With r²SCAN, we obtain for La$_{4}$O$_{4}$Se$_{3}$ in Amm2 a density of 6.10 g/cm³, an energy above competing phases of -37 meV/atom and a cohesive energy of 6.28 eV/atom. Experimentally, La4O4Se3 (Amm2) has a density of 6.18 g/cm³ (X-ray density).
Calculations on Cd$_{2}$F in P$\bar{3}$m1 with HSE yield a density of 7.31 g/cm³ and an energy above competing phases of 256 meV/atom.
With r²SCAN, we obtain for YAuGe in P6$_{3}$mc a density of 9.48 g/cm³, an energy above competing phases of -98 meV/atom, a cohesive energy of 4.73 eV/atom and a states at Fermi level of 0.13 per eV per atom.
Calculations on Sr$_{2}$La$_{2}$Sb$_{3}$ in I2$_{1}$3 with r²SCAN yield a density of 5.65 g/cm³, a cohesive energy of 4.05 eV/atom and a states at Fermi level of 0.579 per eV per atom.
Calculations on TaOCl$_{3}$ in P4$_{2}$/mnm with r2SCAN+rVV10 yield a density of 4.46 g/cm³, an energy above competing phases of -16 meV/atom and a cohesive energy of 5.11 eV/atom.
Calculations on TiWRuAl in F-43m with GGA-PBEsol yield a density of 10.10 g/cm³, a mean distance to the nearest neighbour of 2.678 Å, a lattice constant a of 6.185 Å and a mean distance from the Ru site to its 8 nearest neighbours of 2.678 Å.
With r²SCAN, we obtain for KCuH$_{2}$ in I$\bar{4}$2d a density of 3.26 g/cm³, an energy above competing phases of 48 meV/atom and a cohesive energy of 2.50 eV/atom.
Calculations on RbGeIBr2 in Amm2 with r2SCAN+rVV10 yield a density of 4.08 g/cm³ and a cohesive energy of 2.92 eV/atom.
Calculations on Ca$_{2}$AcSbO$_{6}$ in Pc with r²SCAN yield a density of 6.22 g/cm³ and a cohesive energy of 5.64 eV/atom.
Calculations on YMgPtIn$_{4}$ in P4/mmm with r²SCAN yield a density of 7.93 g/cm³, a cohesive energy of 3.58 eV/atom and a states at Fermi level of 0.31 per eV per atom.
With r2SCAN+U, we obtain for MgV$_{4}$O$_{5}$ in R3m a density of 5.15 g/cm³ and an energy above competing phases of 52 meV/atom.
Calculations on LiBa in Pm$\bar{3}$m with r²SCAN yield a density of 2.71 g/cm³, a cohesive energy of 1.79 eV/atom and a states at Fermi level of 1.45 per eV per atom.